According to DFT (PBE), rhombohedral VZrC₂ (space group R3m, rhombohedral) (in the ZrSiC₂ lattice) has an electronic DOS in a window of about ±0.2 eV centered on the Fermi energy of 0.592 states/eV per atom and an average vF of 2.772 10⁵ m/s.
According to DFT (PBE), orthorhombic MoW₂RuC₄ (space group Pmm2, orthorhombic) (in the TaW₂MoC₄ lattice) has an electronic DOS in a window of about ±0.2 eV centered on the Fermi energy of 0.394 states/eV per atom.
At the DFT (LDA) level, rock-salt LaSb (space group Fm-3m) (remark: doubtful) shows an electronic DOS in a window of about ±0.2 eV centered on the Fermi energy of 0.166 states/eV per atom.
At the DFT (PBE) level, YGa2 (space group P6/mmm) (at 2 GPa) shows an electronic DOS in a window of about ±0.2 eV centered on the Fermi energy of 0.447 states/eV per atom and an average vF of 6.086 10⁵ m/s.
According to DFT (PBEsol), Si3C2Sn (space group I-4m2) (at 20 GPa) has an electronic DOS in a window of about ±0.2 eV centered on the Fermi energy of 0.340 states/eV per atom.
According to WC, cubic elemental silver (space group Fm-3m, cubic) (remark: doubtful) has an electronic DOS in a window of about ±0.2 eV centered on the Fermi energy of 0.264 states/eV per atom.
According to DFT (PBEsol), a 2D sheet of Sn₂Ti₂S₇Se (uniaxially strained by +3.2% along a shortest lattice vector) has an electronic DOS in a window of about ±0.2 eV centered on the Fermi energy of 0.150 states/eV per atom and a 2D uniaxial stress σ (positive in tension) of 1.855 N/m.
At the WC level, TaNb2N3 (space group P-62m) (remark: doubtful) shows an electronic DOS in a window of about ±0.2 eV centered on the Fermi energy of 0.084 states/eV per atom.
According to rev-vdW-DF2, α′-InAg₃ (pressure: 2.5 GPa) (remark: doubtful) has an electronic DOS in a window of about ±0.2 eV centered on the Fermi energy of 0.286 states/eV per atom.
According to DFT (PBE), the (11-20) hexagonal VNb₃N₄ surface (space group P-6m2, hexagonal) (4.4 Å slab) has an electronic DOS in a window of about ±0.2 eV centered on the Fermi energy of 0.729 states/eV per atom.
At the DFT (PBE) level, cubic lanthanum hexaboride (space group Pm-3m, cubic) (-2.4% equibiaxial strain in (001), other strain components zero) shows an electronic DOS in a window of about ±0.2 eV centered on the Fermi energy of 0.125 states/eV per atom, a total energy per atom referenced to zero strain of 19.65 meV atom⁻¹ and an avg. in-plane stress (+ = tension) of -13.34 GPa.
At the revPBE level, hexagonal ReB2 (space group P63/mmc) (at 16 GPa) shows an electronic DOS in a window of about ±0.2 eV centered on the Fermi energy of 0.205 states/eV per atom.
At the PW91 level, cubic Pt₃Sc (space group Pm-3m, cubic) (in the YPt₃ lattice) shows an electronic DOS in a window of about ±0.2 eV centered on the Fermi energy of 0.747 states/eV per atom and an average vF of 3.657 10⁵ m/s.
At the DFT (PBE) level, tetragonal AlSc₂C₂ (space group I4/mmm, tetragonal) shows an electronic DOS in a window of about ±0.2 eV centered on the Fermi energy of 0.525 states/eV per atom.
At the DFT (PBE) level, tetragonal NbTa₂TiN₄ (space group I-4m2, tetragonal) shows an electronic DOS in a window of about ±0.2 eV centered on the Fermi energy of 0.452 states/eV per atom.
At the DFT (PBE) level, epsilon-HfH2 (space group I4/mmm) shows an electronic DOS in a window of about ±0.2 eV centered on the Fermi energy of 0.167 states/eV per atom and an average vF of 5.044 10⁵ m/s.
According to DFT (r2SCAN), rhombohedral TiHfN₂ (space group R-3m, rhombohedral) has an electronic DOS in a window of about ±0.2 eV centered on the Fermi energy of 0.390 states/eV per atom and an average vF of 6.453 10⁵ m/s.
According to DFT (PBEsol), tetragonal FeZr₂ (space group I4/mcm, tetragonal) has an electronic DOS in a window of about ±0.2 eV centered on the Fermi energy of 1.010 states/eV per atom, an isotropic shear modulus μ (Hill approximation) of 31.87 GPa, an E_Hill of 88.55 GPa, an elastic stiffness constant C11 of 185.7 GPa, an elastic stiffness constant C12 of 147.6 GPa and an elastic stiffness constant C13 of 82.61 GPa.
According to DFT (LDA), C15 TaV2 (space group Fd-3m) has an electronic DOS in a window of about ±0.2 eV centered on the Fermi energy of 1.284 states/eV per atom.
According to PBE+D3(BJ), trigonal SnVSe₄ (space group P-3m1, trigonal) (+2.25% equibiaxial strain in (0001), other strain components zero) has an electronic DOS in a window of about ±0.2 eV centered on the Fermi energy of 0.529 states/eV per atom, a spin polarisation of the electronic states near the Fermi level of 73.51 %, a maximum atom-resolved spin moment of 1.363 μ_B, a total energy per atom referenced to zero strain of 9.067 meV atom⁻¹ and an avg. in-plane stress (+ = tension) of 2.747 GPa.
At the DFT (r2SCAN) level, the (010) surface of HfZr2N3 (space group Immm) (4.5 Å film) shows an electronic DOS in a window of about ±0.2 eV centered on the Fermi energy of 0.398 states/eV per atom.
At the DFT (PBEsol) level, HfAl (space group P-6m2) shows an electronic DOS in a window of about ±0.2 eV centered on the Fermi energy of 1.074 states/eV per atom and an average vF of 3.765 10⁵ m/s.
According to DFT (r2SCAN), rock-salt indium(II) telluride (-3% equibiaxial strain in (111), other strain components zero) has an electronic DOS in a window of about ±0.2 eV centered on the Fermi energy of 0.430 states/eV per atom, an average vF of 10.41 10⁵ m/s and an avg. in-plane stress (+ = tension) of -3.553 GPa.
According to DFT (PBE), cubic yttrium hexaboride (space group Pm-3m, cubic) (pressure: 7.5 GPa) has an electronic DOS in a window of about ±0.2 eV centered on the Fermi energy of 0.117 states/eV per atom.